First-principles data

At the PET-OMat-S (machine-learned potential) level, Sr3CaSb8 (space group Cm) shows a conventional cell volume of 762.4 Å³ and a number of atoms in the cell of 24.
According to revPBE, ScInGa2O6 (space group R3) has a unit cell volume (hexagonal axes) of 349.3 Å³ and a number of atoms in the cell of 30.
According to CHGNet 0.3.0 (machine-learned potential), xenotime holmium(III) phosphate has a unit cell volume of 291.1 Å³ and a number of formula units Z of 4.
According to PET-OMat-S (machine-learned potential), tetragonal Ta3SbS10 (space group P4mm) has a unit cell volume of 544.4 Å³, a number of formula units Z of 1 and a volume per atom of 38.88 Å³.
At the PBE level, orthorhombic Ag5CuGaSn (space group Pmm2) shows a cell volume of 141.7 Å³ and a number of formula units Z of 1.
At the PBEsol level, monoclinic CsVOCl4 (space group C2) shows a cell volume of 381.2 Å³ and a number of formula units Z of 2.
At the r²SCAN level, monoclinic Pb2HgSn3S6 (space group C2/m) shows a volume of the conventional unit cell (Z = 2) of 620.0 Å³.
At the PET-MAD-S 1.6 (machine-learned potential) level, monoclinic GeSi3C3Sn (space group Cm) shows a volume of the unit cell of 221.1 Å³, a number of atoms in the cell of 16 and a volume per atom of 13.82 Å³.
According to LDA, orthorhombic Ag2In4BiSbTe4 (space group C222) has a volume of the unit cell of 797.0 Å³, a number of formula units Z of 2 and a volume per atom of 33.21 Å³.
At the r²SCAN level, Cu3Au-type Pt3Sn shows a cell volume V of 65.44 Å³ and a number of atoms in the cell of 4.
At the r²SCAN level, hexagonal Ba3In2Al3 (space group P63/mmc) shows a cell volume (Z = 2) of 494.9 Å³.
At the r²SCAN level, Sc3ZrGe3 (space group R3c) shows a cell volume (hexagonal axes, 42 atoms) of 839.6 Å³.
At the BEEF-vdW level, TaNbTiSi6 (space group P2) shows a unit cell volume of 129.9 Å³, a number of atoms in the cell of 9 and a volume per atom of 14.43 Å³.
According to r²SCAN+D4, tetragonal Zn4Se3Te (space group I-42m) has a cell volume V of 381.3 Å³ and a number of atoms in the cell of 16.
According to r²SCAN, tetragonal InNbO3 (space group I41md) has a unit-cell volume (40 atoms) of 600.0 Å³.
At the PBEsol level, Cu4AgGa (space group Cmmm) shows a cell volume of 153.5 Å³ and a number of formula units Z of 2.
According to r²SCAN, trigonal TiPt3Al2 (space group P-3m1) has a volume of the unit cell (12 atoms) of 180.2 Å³.
According to r²SCAN+U, Cu5ZnO8 (space group I-4m2) has a volume of the conventional unit cell of 280.8 Å³ and a number of formula units Z of 2.
According to r²SCAN, triclinic HfMo2O5 (space group P-1) has a conventional cell volume (Z = 5) of 505.6 Å³.
According to r²SCAN, tetragonal LiLaIn3Ga3 (space group P-4m2) has a unit-cell volume (8 atoms) of 177.1 Å³ and a volume per atom of 22.14 Å³.
At the r²SCAN level, monoclinic NaPrBiScO6 (space group Pc) shows a conventional cell volume of 265.0 Å³, a number of atoms in the cell of 20 and a volume per atom of 13.25 Å³.
According to PBEsol+D3(BJ), rhombohedral K4ZnAsP (space group R3m) has a unit cell volume (hexagonal axes) of 671.7 Å³ and a number of atoms in the cell of 21.
At the mBEEF level, CdHfO3 (space group Cmcm) shows a volume of the unit cell of 246.1 Å³, a number of atoms in the cell of 20 and a volume per atom of 12.30 Å³.
According to PBEsol, trigonal Zn4S3Se (space group P3m1) has a unit cell volume of 159.9 Å³ and a number of formula units Z of 1.
At the PBEsol level, Pd2AgSn (space group P-6m2) shows a unit cell volume (4 atoms) of 76.08 Å³ and a volume per atom of 19.02 Å³.
At the r²SCAN level, tetragonal UFe4Al8 (space group I4/mmm) shows a unit-cell volume of 382.5 Å³, a number of atoms in the cell of 26 and a volume per atom of 14.71 Å³.
At the r²SCAN+D4 level, orthorhombic Ga2O2Se (space group Cmc21) shows a unit-cell volume of 328.2 Å³ and a number of atoms in the cell of 20.
According to r²SCAN, rhombohedral LaThSe2 (space group R-3m) has a unit cell volume (hexagonal axes, Z = 3) of 327.0 Å³.
At the r²SCAN level, monoclinic LiAl2VN4 (space group P2/m) shows a cell volume V of 66.48 Å³ and a number of formula units Z of 1.
According to PBE0, triclinic Pb8Ge7RuF48 (space group P-1) has a conventional cell volume of 1032 Å³, a number of formula units Z of 1 and a volume per atom of 16.12 Å³.
At the PBEsol level, rhombohedral Mg4ZnS5 (space group R3m) shows a cell volume V (hexagonal axes) of 655.8 Å³ and a number of formula units Z of 3.
According to PBEsol, rhombohedral Rb3KIn4Bi4H4 (space group R3m) has a unit cell volume (hexagonal axes) of 1476 Å³ and a number of atoms in the cell of 48.